Task: estimate the r2SCAN+D3(BJ) result for C<sub>8</sub>H<sub>5</sub>ClN<sub>4</sub> in No. 2 ((001) in-plane biaxial strain of +0.5%).
Answer: hole mass (harmonic mean over directions) 2.118 m_e, energy relative to the unstrained cell 0.006 meV/atom and mean in-plane stress, positive in tension 0.086 GPa